First-principles data

According to PET-OMAD-S (machine-learned potential), VMo2B6 (space group R-3m) (remark: doubtful: the cell and its end members may not have kept one structure) has a mixing enthalpy with respect to P6/mmm VB2 and P6/mmm MoB2 of 8.852 meV atom⁻¹.